DFT results

BrSTa in R3m, No. 160 | optB86b-vdW | cell volume (hexagonal axes) 793.4 Å³ | number of atoms in the cell 36
HfN7Zr6 in R-3m, No. 166 | DFT-PBEsol | unit cell volume (hexagonal axes, Z = 3) 493.1 Å³ | volume per atom 11.74 Å³
Rb3Sn4 in I-43m | DFT (r2SCAN) | unit-cell volume 708.4 Å³ | number of formula units Z 2
Al2CuTi3 in P2/m, No. 10 | DFT-PBEsol | cell volume (Z = 2) 180.8 Å³
Ac2CuO4 in P4/nmm, No. 129 | r²SCAN+U | volume of the unit cell 213.6 Å³ | number of atoms in the cell 14
Bi2CrFeO6 in R3 | DFT-PBEsol (remark: not the ground state) | unit cell volume (hexagonal axes, 30 atoms) 358.4 Å³ | volume per atom 11.95 Å³
C15 Ir2Y | MACE-MPA-0 (machine-learned potential) | cell volume 436.3 Å³ | number of formula units Z 8
Cd3Se2Te in P-3m1 | PET-OMAD-S (machine-learned potential) | volume of the conventional unit cell (6 atoms) 143.1 Å³ | volume per atom 23.85 Å³